{"compound": "monoclinic HfO2", "space_group": "P21/c", "system": "Al on Hf's site next to Si on Hf's site", "method": "HSE", "remark": "the host may rearrange around Al_Hf–Si_Hf(+1)", "E_bind ((Al_{Hf}–Si_{Hf})⁺ from Al_{Hf}⁰ + Si_{Hf}⁺, > 0 is attractive) [eV]": 0.89}
{"compound": "α-quartz SiO2", "system": "hafnium-phosphorus pair (Hf_{Si}–P_{Si})", "method": "r²SCAN", "E_bind ((Hf_{Si}–P_{Si})⁺ from Hf_{Si}⁰ + P_{Si}⁺, > 0 is attractive) [eV]": 0.36}
{"compound": "sapphire (Al2O3)", "system": "zinc-copper pair (Zn_{Al}–Cu_{i})", "method": "HSE", "remark": "the host may rearrange around Zn_Al–Cu_i(-2); Zn_Al–Cu_i can rearrange into a lower defect; the host may rearrange around Cu_i(-1)", "E_bind (n-type limit, EF = Ec, > 0 is attractive) [eV]": 0.16}
{"compound": "monoclinic ZrO2", "system": "titanium-vacancy pair (Ti_{Zr}–V_{Zr})", "method": "HSE", "remark": "Ti_Zr–v_Zr can rearrange into a lower defect; v_Zr can rearrange into a lower defect", "E_bind (EF = Ev + Eg/2, > 0 is attractive) [eV]": 0.60}
{"compound": "diamond cubic Si", "space_group": "Fd-3m", "system": "germanium-carbon pair (Ge_{Si}–C_{i})", "method": "r²SCAN", "E_bind ((Ge_{Si}–C_{i})⁺ from Ge_{Si}⁰ + C_{i}⁺, > 0 is attractive) [eV]": 0.08, "E_bind ((Ge_{Si}–C_{i})⁰ from Ge_{Si}⁰ + C_{i}⁰, > 0 is attractive) [eV]": 0.08, "E_bind ((Ge_{Si}–C_{i})⁻ from Ge_{Si}⁰ + C_{i}⁻, > 0 is attractive) [eV]": 0.07}